compound & space group & functional & result \\
\hline
t-ZrO2 & - & DFT (LDA) & cell volume V 64.91 Å³; number of formula units Z 2 \\
double perovskite Ba2InTaO6 & - & DFT-r2SCAN & cell volume V (40 atoms) 572.8 Å³ \\
perovskite KZnF3 & Pm-3m, No. 221 & PBE+U & cell volume V (5 atoms) 67.63 Å³ \\
Ti3Co & Pm-3m, No. 221 & PET-OMat-S (machine-learned potential) & cell volume V 60.91 Å³; number of formula units Z 1 \\